First-principles data

Calculations on Sr2ZnS3 in Pnma with r2SCAN yield a phonon frequency ω of the mode with the highest Raman intensity of 321 cm-1, a percentage share of the strongest Raman line in the spectrum's area of 25, a scattering efficiency of the strongest Raman line of 110 ×10⁻⁹ per cm per sr, a sum of the scattering efficiencies of all Raman lines of 430 ×10⁻⁹ per cm per sr and a mean optical dielectric constant of 4.86.
With r2SCAN, we obtain for trigonal BaSi2 in P-3m1 a plasma frequency along the a axis of 3.7 eV and a plasma energy along the c axis of 2.9 eV.
Calculations on VRbP2O7 in P21/c with r2SCAN+U yield a site-averaged V spin moment (incl. induced contributions) of 2 Bohr magnetons.
With r2SCAN+SOC, we obtain for free holes in Hg2GeSe4 in I-4 (remark: The undoped crystal's own electrons and holes change the coefficient by 10 μV/K or more up to 10¹⁹ per cm³ at 900 K, and the second set's often at heavier doping and lower temperature too. Those values hang on the gap, and on giving electrons and holes the same relaxation time. r2SCAN usually makes a gap too narrow. HSE06 gives these bands a gap of 1.14 eV) a thermopower S with 1e+18 carriers/cm³ at 600 K of 618 μV/K, a thermopower S with 1e+19 carriers/cm³ at 600 K of 425 μV/K, a thermopower S with 1e+20 carriers/cm³ at 600 K of 244 μV/K and a thermopower S with 1e+21 carriers/cm³ at 600 K of 119 μV/K.
Calculations on monoclinic V6C5 in C2/m with r2SCAN yield a bulk modulus B of 248 GPa.
With r2SCAN, we obtain for Ag2SrGeS4 in I222 a single-crystal elastic constant C44 of 19.1 GPa, a single-crystal elastic constant C55 of 19.8 GPa and a single-crystal elastic constant C66 of 19.2 GPa.
Calculations on manaksite (MnNaKSi4O10) with r2SCAN+U (remark: without LO-TO splitting) yield an ω_max(Γ) of 1138 cm-1.
Calculations on Ga5Ag in P4/mmm with r2SCAN yield an interband imaginary permittivity ε″ at 0.5 eV of 126, an interband imaginary permittivity ε″ at 0.75 eV of 85, an interband imaginary permittivity ε″ at 1 eV of 75, an interband imaginary permittivity ε″ at 1.25 eV of 52, an interband imaginary permittivity ε″ at 1.5 eV of 38 and an interband imaginary permittivity ε″ at 2 eV of 22.
Calculations on Ga12Ge24Se64 glass (at.%) with r2SCAN+rVV10 (remark: a learned potential made the glass) yield a constant-volume specific heat (harmonic approximation, 100 K) of 0.218 kJ/(kg K), a constant-volume specific heat (harmonic approximation, 150 K) of 0.265 kJ/(kg K), a constant-volume specific heat (harmonic approximation, 200 K) of 0.288 kJ/(kg K), a constant-volume specific heat (harmonic approximation, 250 K) of 0.301 kJ/(kg K), a constant-volume specific heat (harmonic approximation, 300 K) of 0.308 kJ/(kg K) and a constant-volume specific heat (harmonic approximation, 400 K) of 0.316 kJ/(kg K).
With PBE, we obtain for La4FeSb2S10 in Pbcm a spin moment at the Fe site of 3.01 Bohr magnetons.
Calculations on a rhombohedral Ni3C(01-12)/orthorhombic GeSe(100) stack with r2SCAN+rVV10 yield a minimum interfacial distance of 2.27 angstrom and an interface dipole (ID) of 0.34 eV.
With r2SCAN, we obtain for CaGeSe2 in P4/mmm a Ge 4s PDOS per atom integrated over occupied states of 1.9, a centre of gravity of the occupied Ge 4s states with respect to the top of the valence band of -7.32 eV, a Ge 4p PDOS per atom integrated over occupied states of 1.9, a Se 4p PDOS per atom integrated over occupied states of 4.9 and a centre of gravity of the occupied Se 4p states with respect to the top of the valence band of -2.72 eV.
Calculations on Al2Sc2Y in Cmcm with r2SCAN yield a DOS at the Fermi level of 0.62 per eV per atom.
Calculations on a Rh2Si/3C-SiC(110) Schottky contact with r2SCAN with HSE06 band edges (remark: this method failed its lab check) yield an n-type SBH of 0.80 eV and a p-type SBH of 1.42 eV.
With HSE06+SOC, we obtain for free holes in Sb2TeS2 in R-3m a thermopower S with 1e+18 carriers/cm³ at 900 K of 511 μV/K, a thermopower S with 1e+19 carriers/cm³ at 900 K of 570 μV/K, a thermopower S with 1e+20 carriers/cm³ at 900 K of 377 μV/K and a thermopower S with 1e+21 carriers/cm³ at 900 K of 191 μV/K.
With r2SCAN+U, we obtain for U2Na5Cl12 in P-1 a DOS at the Fermi level of 0.57 per eV per atom.